DFT results

Q: What does r²SCAN give for orthorhombic Ba2Au3In (Fmmm)?
A: The unit cell volume (Z = 8) is 1432 Å³.